compound & space group & functional & net moment [μB per formula unit] \\
\hline
KRa2CuO4 & I4/mmm & r²SCAN & 0.00 \\
lithium magnesium nitride (Li5Mg2N3) & R-3m, #166 & r²SCAN & 0.00 \\
magnesium manganese telluride (Mg4MnTe5) & I-4, #82 & r²SCAN+rVV10 & 0.00 \\
Ta2Be3Ge & P63/mmc & r²SCAN & 0.00 \\